DFT results

Q: What does r2SCAN+rVV10 give for trigonal LiPu2Br6 in P-31m, #162?
A: The mean Bader charge on lithium atoms is 0.92 e, the mean Bader charge on plutonium atoms is 1.72 e and the mean Bader charge on bromine atoms is -0.73 e.

Q: What does r²SCAN give for EuCd in Pm-3m?
A: The mean Bader charge on europium atoms is 1.12 e and the mean Bader charge on cadmium atoms is -1.12 e.

Task: estimate the r2SCAN+rVV10 result for triclinic C2H8CdN4O8Re2S2 in P-1, #2.
Answer: mean Bader charge on sulfur atoms -0.24 e

Q: What does r²SCAN give for orthorhombic UPu2S4 in Pbam, #55?
A: The mean Bader charge on uranium atoms is 1.96 e, the mean Bader charge on plutonium atoms is 1.63 e and the mean Bader charge on sulfur atoms is -1.31 e.

Task: estimate the r2SCAN+U result for Eu2Cr2O7 in C2/m.
Answer: mean Bader charge on europium atoms 2.00 e, mean Bader charge on chromium atoms 2.06 e and mean Bader charge on oxygen atoms -1.16 e

Task: estimate the r2SCAN+rVV10 result for monoclinic C6H2BrF3 in Pc, #7.
Answer: mean Bader charge on carbon atoms 0.29 e, mean Bader charge on hydrogen atoms 0.13 e, mean Bader charge on bromine atoms 0.02 e and mean Bader charge on fluorine atoms -0.69 e

Q: What does r²SCAN give for CaLaRh2Al in Imm2?
A: The mean Bader charge on calcium atoms is 1.34 e, the mean Bader charge on lanthanum atoms is 1.30 e, the mean Bader charge on rhodium atoms is -1.94 e and the mean Bader charge on aluminum atoms is 1.24 e.

Q: What does r²SCAN give for hexagonal Ca3Al4Si2 in P-62m, #189?
A: The mean Bader charge on calcium atoms is 1.31 e, the mean Bader charge on aluminum atoms is 0.10 e and the mean Bader charge on silicon atoms is -2.16 e.

Task: estimate the r²SCAN result for monoclinic YAu3Si2 in C2/m, #12.
Answer: mean Bader charge on yttrium atoms 1.83 e, mean Bader charge on gold atoms -0.89 e and mean Bader charge on silicon atoms 0.42 e

Q: What does r²SCAN give for K2Ge(OH)6 in R-3?
A: The mean Bader charge on potassium atoms is 0.86 e, the mean Bader charge on germanium atoms is 2.55 e, the mean Bader charge on oxygen atoms is -1.29 e and the mean Bader charge on hydrogen atoms is 0.58 e.

Task: estimate the r²SCAN result for tetragonal Ti5GaSn2 in I4/mcm, #140.
Answer: mean Bader charge on titanium atoms 0.97 e, mean Bader charge on gallium atoms -1.43 e and mean Bader charge on tin atoms -1.72 e

Task: estimate the r²SCAN result for triclinic Ca2Bi2O5 in P-1, #2.
Answer: mean Bader charge on calcium atoms 1.60 e, mean Bader charge on bismuth atoms 1.72 e and mean Bader charge on oxygen atoms -1.33 e

Task: estimate the r²SCAN result for La3Mn4Sn4 in Immm.
Answer: mean Bader charge on lanthanum atoms 1.38 e, mean Bader charge on manganese atoms 0.24 e and mean Bader charge on tin atoms -1.28 e

Task: estimate the r²SCAN result for LaAlGeO5 in C2/c.
Answer: mean Bader charge on lanthanum atoms 2.21 e, mean Bader charge on aluminum atoms 2.60 e, mean Bader charge on germanium atoms 2.43 e and mean Bader charge on oxygen atoms -1.45 e

Task: estimate the r2SCAN+rVV10 result for Ba2TmInSe5 in Cmc21.
Answer: mean Bader charge on barium atoms 1.46 e, mean Bader charge on thulium atoms 1.90 e, mean Bader charge on indium atoms 1.10 e and mean Bader charge on selenium atoms -1.18 e

Task: estimate the r²SCAN result for monoclinic Pd8TeSe2 in C2/m, #12.
Answer: mean Bader charge on palladium atoms -0.01 e, mean Bader charge on tellurium atoms 0.31 e and mean Bader charge on selenium atoms -0.12 e